Calculated properties

Task: estimate the r2SCAN meta-GGA result for NbC(10-10) [P63/mmc] (outermost layer 0.5 Nb (out of NbC), subsurface C (out of NbC), Nb (out of NbC), Nb0.5C (out of NbC) and NbC).
Answer: half the trace of the surface stress tensor (tensile positive) 2.3 N/m